First-principles data

Q: What does rMS-RPBEl give for SrAgCuGe2 [I-4m2, #119]?
A: The unit cell volume (10 atoms) is 202.7 Å³.

Task: estimate the r2SCAN result for Rb4SSe [P4/mmm, #123].
Answer: unit cell volume 247.4 Å³ and number of atoms in the cell 6

Q: What does PBEsol give for YAlO3 [R-3c, #167]?
A: The unit cell volume (hexagonal axes, Z = 6) is 301.4 Å³.

Task: estimate the LDA result for LiSi2N3 [Cmc21, #36].
Answer: unit cell volume (Z = 4) 228.8 Å³

Task: estimate the PET-MAD-S 1.6 (machine-learned potential) result for Ca2Cu2In [Immm, #71].
Answer: unit cell volume 222.0 Å³ and number of atoms in the cell 10

Q: What does MACE-MPA-0 (machine-learned potential) give for OsPt4Ni3 [I4/mmm, #139]?
A: The unit cell volume is 220.6 Å³, the number of atoms in the cell is 16 and the volume per atom is 13.79 Å³.

Task: estimate the SCAN+rVV10 result for NaLiMgTe2 [I-4m2].
Answer: unit cell volume (Z = 2) 285.9 Å³ and volume per atom 28.59 Å³

Task: estimate the r²SCAN+rVV10 result for V2Co [Fmmm, #69].
Answer: unit cell volume 143.4 Å³, number of formula units Z 4 and volume per atom 11.95 Å³

Q: What does r2SCAN give for MgCd2ZnTe3S [Cm, #8]?
A: The unit cell volume is 485.5 Å³, the number of formula units Z is 2 and the volume per atom is 30.34 Å³.

Task: estimate the PBE result for ScNbO4 [P-4m2].
Answer: unit cell volume (Z = 1) 64.63 Å³

Q: What does Stillinger-Weber (force field) give for Zn2TeSe [P-4m2]?
A: The unit cell volume is 102.6 Å³, the number of formula units Z is 1 and the volume per atom is 25.64 Å³.

Q: What does r²SCAN+rVV10 give for PbSrPBr [R3m, #160]?
A: The unit cell volume (hexagonal axes, Z = 3) is 370.2 Å³.

Q: What does PET-MAD-S 1.6+D3(BJ) (machine-learned potential) give for NaHgSb [P63/mmc]?
A: The unit cell volume is 171.6 Å³ and the number of atoms in the cell is 6.

Q: What does r²SCAN+U+rVV10 give for NaMo6Br13 [P-1]?
A: The unit cell volume is 1104 Å³ and the number of atoms in the cell is 40.

Q: What does rev-vdW-DF2 give for Hf3SiC2 [P63/mmc, #194]?
A: The unit cell volume (12 atoms) is 173.9 Å³ and the volume per atom is 14.49 Å³.

Q: What does PBE give for perovskite KMgF3 [Pm-3m]?
A: The unit cell volume (5 atoms) is 66.45 Å³ and the volume per atom is 13.29 Å³.

Q: What does r²SCAN+rVV10 give for CaYTe2 [R-3m]?
A: The unit cell volume (hexagonal axes) is 360.8 Å³ and the number of formula units Z is 3.

Q: What does HSE06 give for Ca3CdO4 [I4/mmm]?
A: The unit cell volume is 217.1 Å³ and the number of atoms in the cell is 16.

Q: What does PBE give for Cm2Mo3Si4 [P21/c, #14]?
A: The unit cell volume is 308.2 Å³ and the number of atoms in the cell is 18.

Q: What does HSE06+D3 give for Hg3HfCl6 [P-1, #2]?
A: The unit cell volume (Z = 1) is 262.4 Å³ and the volume per atom is 26.24 Å³.

Task: estimate the PBEsol result for Os2AlInO8 [P-1] (remark: doubtful).
Answer: unit cell volume 129.7 Å³ and number of formula units Z 1

Q: What does r2SCAN give for Sr2MgH6 [P-3m1, #164]?
A: The unit cell volume is 108.5 Å³ and the number of formula units Z is 1.

Q: What does LDA give for MnAlF5 [Immm, #71]?
A: The unit cell volume (14 atoms) is 163.3 Å³ and the volume per atom is 11.67 Å³.

Q: What does PBE give for Re3FeSi4 [R3]?
A: The unit cell volume (hexagonal axes) is 317.7 Å³, the number of formula units Z is 3 and the volume per atom is 13.24 Å³.

Q: What does PBE give for TlI [F-43m, #216]?
A: The unit cell volume (8 atoms) is 502.1 Å³.

Task: estimate the SCAN result for RbKSn2O3 [R-3m, #166].
Answer: unit cell volume (hexagonal axes, 21 atoms) 464.0 Å³

Q: What does r2SCAN give for Rh2InGa [Fm-3m, #225]?
A: The unit cell volume is 240.8 Å³ and the number of atoms in the cell is 16.

Task: estimate the r²SCAN+U result for Ba4Cu2O7 [C2/m, #12].
Answer: unit cell volume (Z = 2) 472.9 Å³

Task: estimate the r²SCAN+SOC result for Pd3Al [I4/mcm].
Answer: unit cell volume (16 atoms) 232.8 Å³

Task: estimate the AM05 result for In5Ga3P8 [C2].
Answer: unit cell volume 733.8 Å³ and number of formula units Z 2

Task: estimate the r2SCAN result for LiBaGdO3 [Cmcm, #63].
Answer: unit cell volume 361.4 Å³ and number of atoms in the cell 24

Q: What does HSE06 give for BaSe [Pm-3m]?
A: The unit cell volume is 62.41 Å³ and the number of atoms in the cell is 2.